Calculated properties

Ba2MgGe2O7 in P-421m by DFT (r2SCAN) -> rms displacement along one axis at 298 K (Ba) 0.092 Å, rms displacement along one axis at 298 K (Mg) 0.084 Å, rms displacement along one axis at 298 K (Ge) 0.076 Å, rms displacement along one axis at 298 K (O) 0.102 Å
Rb3CeHo3Se8 in R-3m by r²SCAN+rVV10 shifted to the HSE06 gap -> refractive index at long wavelengths 2.28, electronic permittivity 5.18, refractive index at 589 nm 2.52, birefringence at long wavelengths 0.202, birefringence at 589 nm 0.380, onset of direct absorption at 1 per μm 2.36 eV
cubic HfO2(110) deposited on α-W(110) by r²SCAN+rVV10 (remark: this method missed its lab check) -> static permittivity of the film's bulk crystal along the normal 31.9, electronic permittivity of the film's bulk crystal along the normal 4.93
C8H18N3OP in P-1, triclinic by r²SCAN+rVV10 -> elastic constant (C45) -0.2 GPa, elastic constant (C46) -1.0 GPa, elastic constant (C56) -0.6 GPa
Fe-Zn compound Fe2Zn5 in P4/mbm, tetragonal by DFT (r2SCAN) -> states at the Fermi level per eV per atom of its element (Fe 3d) 0.95, states at the Fermi level per eV per atom of its element (Zn 3d) 0.010
Cs2SiCl5Br in I4mm by DFT (r2SCAN) -> lowest optical phonon at the zone centre (negative if imaginary) 50.31 cm⁻¹, mean electronic relative permittivity 2.713, long-wavelength refractive index (mean over directions) 1.647, birefringence (extraordinary less ordinary index) 0.014
BGeMn in P21/m, monoclinic, on the lattice of MnBSi by DFT-PBEsol -> calculated band gap 0.00 eV
ZnPbP2 in I-42d by WC (remark: without LO-TO splitting) -> top optical phonon 348 cm-1
monoclinic PdSe2 by r²SCAN+SOC (remark: The undoped crystal's own electrons and holes change the coefficient by 10 μV/K or more up to 10¹⁹ per cm³ at 300 K, up to 10²⁰ at 600 K and up to 10²¹ at 900 K, and the second set's often at heavier doping and lower temperature too. Those values, of which some even have their sign reversed, hang on the gap, and on giving electrons and holes the same relaxation time. r2SCAN usually makes a gap too narrow. HSE06 gives these bands a gap of 0.71 eV) -> undoped Seebeck coefficient (300 K) -174 μV/K, undoped Seebeck coefficient (600 K) -93 μV/K, undoped Seebeck coefficient (900 K) -69 μV/K
Bi5S2Se5 in C2/m, monoclinic by r²SCAN+rVV10 -> mean Bader basin volume (Bi) 24.5 Å³, mean Bader basin volume (Se) 31.2 Å³, mean Bader basin volume (S) 28.5 Å³
Ca-Pd-Bi compound CaPd3Bi2 in C2/m, monoclinic by DFT (r2SCAN) -> states at Fermi level with spin-orbit coupling 0.41 per eV per atom
Ho-Rh compound Ho7Rh3 in P63mc, hexagonal by DFT (r2SCAN) -> width of hyperbolic range 0.00 eV, mean interband ε2 from 800 to 2500 nm 45
SnHg4Se5 in I-4, on the lattice of SnCd4Se5 by hybrid DFT (HSE06) -> calculated band gap 1.12 eV
Rh3Cu2In in P4/mmm by r²SCAN+D3(BJ) -> energy of formation -0.08 eV/atom
2H-Se2W in P63/mmc, hexagonal, W self-interstitial by hybrid DFT (HSE06) -> transition level above valence band (-1/-2) 1.34 eV, transition level below conduction band (-1/-2) 0.18 eV
La2O7Sn2 pyrochlore, -3% uniaxial strain along [001] by DFT (r2SCAN) -> density 6.828 g/cm³, mean distance to the nearest neighbour 2.138 Å, shortest distance from Sn to its first shell of neighbours 2.066 Å, longest distance from Sn to its first shell of neighbours 2.089 Å, mean transverse strain 0.939 %